First-principles data

| Compound | Symmetry | Method | Result |
|---|---|---|---|
| monoclinic TlV2O5 | P21/c | r2SCAN+U | unit cell volume (32 atoms) 514.6 Å³ |
| cubic ReNiBi | F-43m | MACE-MPA-0 (machine-learned potential) | unit cell volume (12 atoms) 220.3 Å³ |
| Ni2In-type strontium dihydride | - | DFT-HSE06 | unit cell volume (6 atoms) 83.10 Å³ |
| monoclinic NiICl4 | C2/c | r2SCAN+U+rVV10 | unit cell volume 631.4 Å³; number of formula units Z 4 |
| rhombohedral CaZn2WO6 | R3 | r2SCAN+D3(BJ) | unit cell volume (hexagonal axes, 30 atoms) 352.6 Å³; volume per atom 11.75 Å³ |
| trigonal CrHfWN3 | P3m1 | PET-OMat-S (machine-learned potential) | unit cell volume (Z = 1) 61.55 Å³ |
| L21 HfCu2Al | - | DFT-r2SCAN | unit cell volume 233.0 Å³; number of atoms in the cell 16; volume per atom 14.56 Å³ |
| monoclinic Rb3Cr7O12 | C2/m | DFT-r2SCAN | unit cell volume (Z = 2) 523.2 Å³ |
| tetragonal YCu2GeAs | I4mm | DFT-HSE06 | unit cell volume (Z = 2) 171.8 Å³; volume per atom 17.18 Å³ |
| trigonal Pb3Si | P3m1 | DFT-r2SCAN | unit cell volume 143.0 Å³; number of atoms in the cell 4; volume per atom 35.76 Å³ |
| PuIr3B2 | P6/mmm | PET-OMat-S (machine-learned potential) | unit cell volume 81.29 Å³; number of formula units Z 1; volume per atom 13.55 Å³ |
| fcc platinum | - | DFT-PBEsol | unit cell volume (4 atoms) 60.08 Å³ |
| trigonal NaAlP | P-3m1 | DFT-r2SCAN | unit cell volume (6 atoms) 148.2 Å³ |
| beta-Sn | I41/amd | PET-OMat-S (machine-learned potential) | unit cell volume (4 atoms) 113.9 Å³ |
| Ni6CuAu | P2/m | DFT-r2SCAN | unit cell volume 93.31 Å³; number of formula units Z 1 |
| trigonal InAl2P3 | P3m1 | MACE-MPA-0+D3(BJ) (machine-learned potential) | unit cell volume 131.6 Å³; number of atoms in the cell 6 |
| monoclinic MgMn4Sc3Ti4O16 | P2/m | DFT-r2SCAN | unit cell volume (28 atoms) 322.8 Å³ |
| Ba2HfOS3 | Immm | DFT-HSE06 | unit cell volume (Z = 2) 338.2 Å³ |
| rhombohedral HfZr2NbN4 | R-3m | DFT-PBEsol | unit cell volume (hexagonal axes, Z = 3) 272.4 Å³; volume per atom 11.35 Å³ |
| rhombohedral SnSi4Ge5 | R3m | MACE-MPA-0 (machine-learned potential) | unit cell volume (hexagonal axes, 30 atoms) 693.3 Å³ |
| rhombohedral Mg7NiMn6O14 | R-3 | r2SCAN+U | unit cell volume (hexagonal axes) 840.8 Å³; number of atoms in the cell 84 |
| rhombohedral Zn2ScSbO6 | R3 | DFT-r2SCAN | unit cell volume (hexagonal axes, Z = 3) 332.7 Å³ |
| monoclinic VIrSn | P21/c | DFT-PBE | unit cell volume (Z = 4) 199.3 Å³ |
| orthorhombic zirconium(II) chloride (ZrCl2) | Fmm2 | r2SCAN+rVV10 | unit cell volume 259.4 Å³; number of formula units Z 4; volume per atom 21.62 Å³ |